First-principles data

crystal; symmetry; theory; result
Ba2ZnGeO5; Pmm2; MACE-MPA-0 (machine-learned potential); "unit cell volume 146.4 Å³; number of atoms in the cell 9"
orthorhombic GaAlB₂Sb₄; Amm2, No. 38; OFR2; "unit cell volume (16 atoms) 370.9 Å³; volume per atom 23.18 Å³"
La2Ag3Pd; Pmm2; r²SCAN; "unit cell volume 145.3 Å³; number of formula units Z 1"
Ti3Au2NiInAl2; Amm2; GGA-PBEsol; "unit cell volume (Z = 2) 287.4 Å³; volume per atom 15.97 Å³"
Ta2Pt9In; P4/mmm; r²SCAN; unit cell volume (12 atoms) 190.2 Å³
monoclinic Bi₄SnS₄; C2/m, No. 12; PET-OMat-S (machine-learned potential); unit cell volume (18 atoms) 559.1 Å³
CsKNO8I; I-4m2; SevenNet-0 (machine-learned potential); "unit cell volume 455.2 Å³; number of formula units Z 2; volume per atom 18.97 Å³"
tetragonal Zr₂As; I4/mmm, No. 139; r²SCAN; unit cell volume (Z = 4) 236.7 Å³
LaMoO4; I41/amd; GGA-PBEsol; "unit cell volume (24 atoms) 381.7 Å³; volume per atom 15.91 Å³"
rhombohedral Ti₂Ni₂GeSi; R3m, No. 160; GGA-PBEsol; "unit cell volume (hexagonal axes) 514.2 Å³; number of formula units Z 6"
MgRh3B; Pm-3m; r²SCAN; unit cell volume (5 atoms) 67.46 Å³
triclinic Ni₆Au₂Sn₄BiSb; P1, No. 1; r²SCAN; unit cell volume (Z = 1) 247.0 Å³